DFT results

With r2SCAN, we obtain for CaMnGe (P4/nmm) a rms displacement at 298 K (Ca, c) of 0.094 Å, a rms displacement at 298 K (Ca, perpendicular to c) of 0.094 Å, a rms displacement at 298 K (Mn, c) of 0.086 Å, a rms displacement at 298 K (Mn, perpendicular to c) of 0.088 Å, a rms displacement at 298 K (Ge, c) of 0.091 Å and a rms displacement at 298 K (Ge, perpendicular to c) of 0.082 Å.

With r2SCAN, we obtain for Cu3TaTeSe3 (R3m) a rms displacement at 298 K (Cu, c) of 0.117 Å, a rms displacement at 298 K (Cu, perpendicular to c) of 0.121 Å, a rms displacement at 298 K (Ta, c) of 0.081 Å, a rms displacement at 298 K (Ta, perpendicular to c) of 0.083 Å, a rms displacement at 298 K (Te, c) of 0.089 Å and a rms displacement at 298 K (Te, perpendicular to c) of 0.107 Å.

Calculations on ordered Rb1.5K0.5NaBi (P3m1) with r2SCAN+rVV10 yield a rms displacement at 298 K (Rb, c) of 0.164 Å, a rms displacement at 298 K (Rb, perpendicular to c) of 0.186 Å, a rms displacement at 298 K (K, c) of 0.178 Å, a rms displacement at 298 K (K, perpendicular to c) of 0.194 Å, a rms displacement at 298 K (Na, c) of 0.217 Å and a rms displacement at 298 K (Na, perpendicular to c) of 0.166 Å.

With r2SCAN, we obtain for LaCuSeS (P21/c) a rms displacement at 298 K (La, a) of 0.095 Å, a rms displacement at 298 K (La, b) of 0.080 Å, a rms displacement at 298 K (La, c) of 0.088 Å, a rms displacement at 298 K (Cu, a) of 0.112 Å, a rms displacement at 298 K (Cu, b) of 0.138 Å and a rms displacement at 298 K (Cu, c) of 0.124 Å.

Calculations on KSn2Cl5 (I4/mcm) with r2SCAN+rVV10 yield a rms displacement at 298 K (K, c) of 0.169 Å, a rms displacement at 298 K (K, perpendicular to c) of 0.181 Å, a rms displacement at 298 K (Sn, c) of 0.164 Å, a rms displacement at 298 K (Sn, perpendicular to c) of 0.176 Å, a rms displacement at 298 K (Cl, c) of 0.160 Å and a rms displacement at 298 K (Cl, perpendicular to c) of 0.161 Å.

Calculations on BaLa2O4 (Pnma) with r2SCAN yield a rms displacement at 298 K (O, a) of 0.113 Å, a rms displacement at 298 K (O, b) of 0.095 Å and a rms displacement at 298 K (O, c) of 0.103 Å.

With r2SCAN, we obtain for SrScAsH2 (Cmcm) a rms displacement at 298 K (Sr, a) of 0.083 Å, a rms displacement at 298 K (Sr, b) of 0.085 Å, a rms displacement at 298 K (Sr, c) of 0.097 Å, a rms displacement at 298 K (Sc, a) of 0.080 Å, a rms displacement at 298 K (Sc, b) of 0.078 Å and a rms displacement at 298 K (Sc, c) of 0.077 Å.

With r2SCAN+rVV10, we obtain for Sr3Se2S (P-3m1) a rms displacement at 298 K (Sr, c) of 0.095 Å, a rms displacement at 298 K (Sr, perpendicular to c) of 0.095 Å, a rms displacement at 298 K (Se, c) of 0.094 Å, a rms displacement at 298 K (Se, perpendicular to c) of 0.095 Å, a rms displacement at 298 K (S, c) of 0.096 Å and a rms displacement at 298 K (S, perpendicular to c) of 0.096 Å.

Calculations on Mg2CoNb2O8 (C2/c) with r2SCAN+U yield a rms displacement at 298 K (Mg, a) of 0.086 Å, a rms displacement at 298 K (Mg, b) of 0.072 Å, a rms displacement at 298 K (Mg, c) of 0.070 Å, a rms displacement at 298 K (Co, a) of 0.081 Å, a rms displacement at 298 K (Co, b) of 0.074 Å and a rms displacement at 298 K (Co, c) of 0.069 Å.

Calculations on MgAlCrO4 spinel (Imma) with r2SCAN+U yield a rms displacement at 298 K (Cr, a) of 0.055 Å, a rms displacement at 298 K (Cr, b) of 0.054 Å, a rms displacement at 298 K (Cr, c) of 0.054 Å, a rms displacement at 298 K (O, a) of 0.064 Å, a rms displacement at 298 K (O, b) of 0.064 Å and a rms displacement at 298 K (O, c) of 0.063 Å.

Calculations on RbYbO2 (R-3m) with r2SCAN yield a rms displacement at 298 K (Rb, c) of 0.099 Å, a rms displacement at 298 K (Rb, perpendicular to c) of 0.104 Å, a rms displacement at 298 K (Yb, c) of 0.074 Å, a rms displacement at 298 K (Yb, perpendicular to c) of 0.061 Å, a rms displacement at 298 K (O, c) of 0.083 Å and a rms displacement at 298 K (O, perpendicular to c) of 0.078 Å.

With r2SCAN, we obtain for ordered AgGa0.5Al0.5S2 (I-4) a rms displacement at 298 K (S, c) of 0.119 Å and a rms displacement at 298 K (S, perpendicular to c) of 0.108 Å.